DFT results

When NiAs-type VP is calculated with DFT-PBEsol, the electrical resistivity at 300 K is 30.6 μΩ·cm.